formula & space group & system & method & result \\
\hline
Pt2GaSn & P21/m & - & r²SCAN & per-atom electron population of the occupied Pt(5d) states 9.0; band center ε_5d − E$_{F}$ of occupied Pt states -3.83 eV; per-atom electron population of the occupied Ga(4s) states 1.3; band center ε_4s − E$_{F}$ of occupied Ga states -6.89 eV; per-atom electron population of the occupied Ga(4p) states 2.1; band center ε_4p − E$_{F}$ of occupied Ga states -4.20 eV \\
Al$_{3}$O$_{3}$(PO$_{4}$) & R3m, rhombohedral & hole-type charge carriers & HSE06 + SOC & thermopower at room temperature for a doping level of 1e+18 cm⁻³ 731 uV/K; thermopower at room temperature for a doping level of 1e+19 cm⁻³ 533 uV/K; thermopower at room temperature for a doping level of 1e+20 cm⁻³ 336 uV/K; thermopower at room temperature for a doping level of 1e+21 cm⁻³ 153 uV/K \\
In3Al2P5 & I-4m2 & -1% biaxial strain in the (001) plane & r²SCAN & total (electronic + ionic) dielectric constant 11.1 \\
Gd$_{7}$Ni$_{2}$Te$_{2}$ (013) & Imm2, orthorhombic & - & r²SCAN & surface energy 0.83 J/m2 \\
TlInCl$_{6}$ & C2, monoclinic & - & vdW-DF-C09 & average electron effective mass 0.67 m₀ \\
Al$_{5}$TaN$_{6}$ & C2/m, monoclinic & u: 3.1, double counting: following, bands: r2scan, kelvin: 600 & r2SCAN+DMFT at 600 K with U = 3.1 eV & magnetic-ion character at the poorer band edge in DMFT, set to 0 if gapless or if a wide band determines the gap 0.00 % \\
LaIn$_{7}$ & Fm-3m, cubic & - & r²SCAN & shear modulus 16.8 GPa; Young's modulus E 44.8 GPa; ν 0.34; calculated density 7.21 g/cm³; bulk modulus 46.2 GPa; Ranganathan–Ostoja-Starzewski anisotropy index 0.36 \\
LiMn$_{8}$N$_{12}$ & P-6m2, hexagonal & double counting: following, bands: pbesol, kelvin: 600 & PBEsol+DMFT at 600 K, paramagnetic & energy gap from paramagnetic DMFT 0.0 eV; ratio of the DMFT effective mass to the band mass 1.60; Sommerfeld coefficient γ per formula unit from DMFT 49.7 mJ/(mol K²); largest persistent on-site moment along one axis in the paramagnetic DMFT solution 1.00 μ_B; maximum instantaneous local moment along a single axis (DMFT) 2.23 μ_B \\